Computed values

SevenNet-0+D3(BJ) (machine-learned potential) run on KRb3Na4Te4 in P-43m finished: cell volume = 486.0 Å³, number of atoms in the cell = 12, volume per atom = 40.50 Å³
r²SCAN run on monoclinic Fr2CsHF2 in C2/m finished: cell volume = 721.6 Å³, number of formula units Z = 4, volume per atom = 30.07 Å³
r²SCAN run on La2Zn6Ge3 in P-62m finished: cell volume = 210.9 Å³, number of formula units Z = 1
PBE+U run on rhombohedral La2PbZrO6 in R-3 finished: cell volume (hexagonal axes, Z = 3) = 503.8 Å³